We ran r²SCAN on YPdSi (Pmmn) and found that its volume of the unit cell (24 atoms) is 449.8 Å³. We ran r²SCAN on GaZr4Sn3Te2Se2 (Pm) and found that its volume of the unit cell (Z = 1) is 274.8 Å³. When Sc4GaN5 (R3m) is calculated with PET-MAD-S 1.6+D3(BJ) (machine-learned potential), the volume of the unit cell (hexagonal axes) is 409.9 Å³ and the number of atoms in the cell is 30. We ran mBEEF on anti-Ruddlesden–Popper Ca4Bi2O and found that its volume of the unit cell (14 atoms) is 379.4 Å³. We ran PET-MAD-S 1.6 (machine-learned potential) on Li4RaSb2 (R-3m) and found that its volume of the unit cell (hexagonal axes, 21 atoms) is 544.2 Å³. We ran EAM (force field) on hcp cobalt and found that its volume of the unit cell (2 atoms) is 22.28 Å³. When CMo2 (P-3m1) is calculated with OFR2, the volume of the unit cell is 37.22 Å³, the number of formula units Z is 1 and the volume per atom is 12.41 Å³. We ran PBE+D3(BJ) on ZrSe2 (P-3m1) and found that its volume of the unit cell (3 atoms) is 72.95 Å³ and its volume per atom is 24.32 Å³.